## Ta2Nb3VC3 (No. 156)
HSE results
N(E) within ~0.4 eV of EF: 0.267 states/eV per atom

## YbHg2 (No. 191), Ta_Yb defect, 1 in 12
vdW-DF2 results
remark: doubtful
N(E) within ~0.4 eV of EF: 0.607 states/eV per atom

## Sr3PbSn2O9 (P-3m1), on the lattice of Ba3PbSn2O9
optPBE-vdW results
N(E) within ~0.4 eV of EF: 0.257 states/eV per atom

## Ti2Co3Ge (P63/mmc)
AM05 results
N(E) within ~0.4 eV of EF: 1.167 states/eV per atom

## anti-CdI2-type Ti2O (P-3m1)
GGA-PBEsol results
N(E) within ~0.4 eV of EF: 0.431 states/eV per atom

## YScPd4Cu2 (Cmmm)
GGA-PBEsol results
N(E) within ~0.4 eV of EF: 0.322 states/eV per atom
ΔH_mix relative to ScPd2Cu (I4/mmm) and YPd2Cu (I4/mmm): 8.627 meV atom⁻¹

## RuIr3S8 (No. 148)
revTPSS results
N(E) within ~0.4 eV of EF: 0.609 states/eV per atom

## HfMnIrRh (No. 216), neutral Rh_Mn defect, 32-atom cell
GGA-PBEsol results
N(E) within ~0.4 eV of EF: 0.584 states/eV per atom
spin polarization near EF: 16.93 %
net spin magnetisation per cell: 33.33 μ_B
maximum local spin moment: 3.822 μ_B